Calculated properties

Formula & Symmetry & Theory & Result \\
\hline
monoclinic InCa2F7 & P2_1/c & r2SCAN & first-neighbor distance r(In–F) 2.07 Å; first-neighbor distance r(Ca–F) 2.35 Å \\
tetragonal HgBr & I4/mmm & r²SCAN+rVV10 & nearest-neighbour Hg–Hg distance 2.58 Å; first-neighbor distance r(Hg–Br) 2.59 Å \\
orthorhombic BiInPd & Cmcm & r²SCAN+rVV10 & first-neighbor distance r(Pd–In) 2.78 Å; first-neighbor distance r(Pd–Bi) 2.96 Å \\
rhombohedral Bi10Ba8O27 & R-3 & r2SCAN & first-neighbor distance r(Bi–O) 2.15 Å; first-neighbor distance r(Ba–O) 2.75 Å \\
monoclinic InIrMg4 & C2/c & r2SCAN & first-neighbor distance r(Mg–Ir) 2.65 Å; first-neighbor distance r(Mg–In) 2.96 Å \\
tetragonal MnSr2TlO5 & P4/mmm & r²SCAN+U & first-neighbor distance r(Mn–O) 1.87 Å; first-neighbor distance r(Tl–O) 2.10 Å; first-neighbor distance r(Sr–O) 2.51 Å \\
cubic SnIrNiMg & F-43m & r2SCAN & first-neighbor distance r(Mg–Ir) 2.70 Å; first-neighbor distance r(Mg–Ni) 2.70 Å; first-neighbor distance r(Ni–Sn) 2.70 Å \\
hexagonal BaAs & P-62m & r²SCAN+rVV10 & nearest-neighbour As–As distance 2.47 Å; first-neighbor distance r(Ba–As) 3.28 Å \\